Within r2SCAN+rVV10, IrPtBi4 (P2/m, monoclinic) is found to have a hull distance of 110 meV per atom, a cohesive energy of 4.04 eV/atom, a N(EF) of 0.60 per eV per atom, an unenhanced Sommerfeld coefficient γ of 8.52 mJ/(mol K²), a mass density of 13.09 g/cm^3 and a heat of formation with spin-orbit effects included of -0.007 eV/atom.